crystal, symmetry, method, bulk modulus [GPa]
tetragonal BaAg3Si, I4mm, hybrid DFT (HSE06), 56